Y<sub>4</sub>BiN<sub>3</sub> [P6<sub>3</sub>/mmc, hexagonal] | r2SCAN meta-GGA | plasma frequency: 4.31 eV | r.m.s. Fermi speed: 6.84 ×10⁵ m/s | interconnect figure of merit ρλ: 19.1 ×10⁻¹⁶ Ω m² | minimum plasma frequency: 1.86 eV | largest intraband plasma frequency: 5.11 eV | product of resistivity and electron mean free path along the most favourable axis: 13.8 ×10⁻¹⁶ Ω m²
In<sub>3</sub>AlSb<sub>4</sub> [P-43m, cubic], In vacancy (VIn) | r²SCAN+rVV10 with HSE06 band edges (remark: further charges may be stable) | number of unpaired electrons (q = +1): 0.00 | number of unpaired electrons (q = -2): 1 | number of unpaired electrons (q = -3): 0.00
interface of Ag<sub>0.5</sub>Na<sub>0.5</sub>TaO<sub>3</sub> with lanthanum gallate grown on LaGaO<sub>3</sub>(001) | a dielectric-dependent hybrid + SOC | E<sub>v</sub>(first layer) - E<sub>v</sub>(second layer): 0.617 eV | calculated energy gap of the first layer: 3.450 eV | calculated energy gap of the second layer: 5.822 eV
Ti<sub>3</sub>MoRu<sub>2</sub> [P4/mmm, tetragonal] | r2SCAN meta-GGA | cell volume per atom: 14.8 Å³/atom
NiRhZnAl [F-43m, cubic] | r2SCAN meta-GGA | average QTAIM atomic volume of Ni: 13.7 Å^3 | average QTAIM atomic volume of Rh: 19.9 Å^3 | average QTAIM atomic volume of Zn: 10.7 Å^3 | average QTAIM atomic volume of Al: 5.7 Å^3
NiPdSn [I4/mmm, tetragonal] | DFT (PBEsol) | ΔE<sub>f</sub>: -0.31 eV/atom
YAgS<sub>2</sub> [P3m1, trigonal] | r2SCAN meta-GGA (remark: signs depend on the cell's orientation) | ionic contribution to the electro-optic coefficient r<sub>22</sub>: 3.06 pm/V | ionic contribution to the electro-optic coefficient r<sub>51</sub>: -2.41 pm/V | ionic contribution to the electro-optic coefficient r<sub>13</sub>: -0.77 pm/V | ionic contribution to the electro-optic coefficient r<sub>33</sub>: 1.01 pm/V
Cd<sub>2</sub>SeTe(001) contacted by aluminum | r²SCAN with HSE06 band edges (remark: this method failed a lab check: a barrier's change between two contacts on one III–V crystal; this method failed a lab check: a barrier's change between two nitrides or other such compounds on Si or Ge) | n-type SBH: -0.09 eV | p-type SBH: 1.19 eV
RuNiCu [Imm2, orthorhombic] | DFT-LDA | density of states N(E) averaged over approximately E<sub>F</sub> ± 0.2 eV: 1.435 states/eV per atom | average band velocity magnitude at E<sub>F</sub>: 2.138 10⁵ m/s
ScCu<sub>6</sub>Al [Pm-3, cubic] | r2SCAN meta-GGA | average QTAIM atomic volume of Sc: 9.8 Å^3 | average QTAIM atomic volume of Cu: 14.4 Å^3 | average QTAIM atomic volume of Al: 8.2 Å^3
W2Co3P [P63/mmc] | r2SCAN meta-GGA | g(E<sub>F</sub>): 0.79 per eV per atom
Zr<sub>2</sub>TiS<sub>6</sub> [C2/m, monoclinic] | r²SCAN+rVV10 (remark: without LO-TO splitting) | highest Γ-point phonon frequency: 352 cm⁻¹
Ba<sub>4</sub>B<sub>11</sub>O<sub>20</sub>F [Cmc2<sub>1</sub>, orthorhombic] | B3LYP | ΔE<sub>f</sub>: -2.94 eV/atom
Hf<sub>2</sub>S<sub>2</sub>SeTe [Pm, monoclinic], atomically thin sheet, thickness 1 layer | r²SCAN+D3(BJ) | ΔE<sub>f</sub>: -1.49 eV/atom
K<sub>2</sub>Mn<sub>3</sub>Br<sub>2</sub>Cl<sub>6</sub> [R-3m, rhombohedral] | r²SCAN+U+rVV10 | mean local plus induced spin moment per Mn atom: 5 μB
YInCl6 [C2/m] | PBEsol0 | strong-absorption onset (α = 10 μm⁻¹): 6.090 eV | reflectivity R(λ = 589 nm): 7.491 % | real part of the complex refractive index at 589 nm: 1.754 | extinction coefficient at 589 nm: 0.000 | real part of the complex refractive index at 193 nm: 2.160 | extinction coefficient at 193 nm: 0.303